HSE06 hybrid DFT predicts that a Sc–La defect pair (Sc(Hf)–La(Hf)) in m-hafnium dioxide (remark: the host may rearrange around La_Hf–Sc_Hf(0)) has a pairing energy for (La(Hf)-Sc(Hf))[0] from La(Hf)[0] + Sc(Hf)[0] (energy released on pairing) of 1.26 eV.

BEEF-vdW gives VMo2 in I4/mmm a volume per atom of 15.0 Å3/atom.

r2SCAN+rVV10 gives C4H4Br4O4Pb3 in Pbcn an electron effective mass along [100] of 0.96 m0, a me*[001] of 1.4 m0 and an effective electron mass in the b direction of 6.6 m0.

SCAN predicts that Li3Tl in Fm-3m (at a pressure of 1.5 GPa) has a density of states within about 0.2 eV of the Fermi energy of 0.350 states/eV per atom and a Fermi velocity averaged over the Fermi surface of 9.247 10⁵ m/s.

HSE06+SOC gives holes in the valence band of ordered Ga0.5Al0.5P in R3m a Seebeck coefficient S at T = 300 K and doping concentration 1e+18 cm⁻³ of 534 μV/K, a Seebeck coefficient S at T = 300 K and doping concentration 1e+19 cm⁻³ of 341 μV/K, a Seebeck coefficient S at T = 300 K and doping concentration 1e+20 cm⁻³ of 170 μV/K and a Seebeck coefficient S at T = 300 K and doping concentration 1e+21 cm⁻³ of 52 μV/K.

r2SCAN+rVV10 gives C10H6F4O4 in P21/c a number of electrons in occupied 2p states per F atom of 5.2 and a centre of gravity of the occupied F 2p states with respect to the top of the valence band of -5.85 eV.

r2SCAN meta-GGA gives Sr2AgIn4Al3 in P-4m2 a bulk resistivity times mean free path along the axis where the product is largest of 64.3 ×10⁻¹⁶ Ω m².

r2SCAN meta-GGA gives KTa3Si6N12 in P-62m a crystallographic density Dx of 5.62 g cm⁻³, a formation energy with respect to competing phases of 46 meV atom⁻¹, an atomization energy per atom of 6.23 eV atom⁻¹ and an electronic density of states at the Fermi level N(EF) of 0.17 per eV per atom.

r2SCAN+U gives FeSc2TiO6 in P1 a C11 of 312 GPa, a C12 of 167 GPa, a C13 of 122 GPa, a C22 of 295 GPa, a C23 of 114 GPa and a C33 of 246 GPa.

r2SCAN meta-GGA gives Ca3Ag2Zn2P4 in P-3m1 a formation enthalpy of -0.82 eV atom⁻¹.

r2SCAN meta-GGA predicts that K2ThMo3O12 in C2/c has an E_hull of 0.0 meV atom⁻¹, an atomization energy per atom of 5.82 eV atom⁻¹, a crystallographic density Dx of 4.72 g cm⁻³ and a DFT+SOC formation energy of -2.567 eV atom⁻¹. Experimentally, it has a density of 4.75 g/cm³ (monoclinically distorted scheelite, from lattice constants, X-ray).

r2SCAN meta-GGA predicts that NiIr4CuGa2 in P4/mmm has a volume per atom of 13.3 Å3/atom.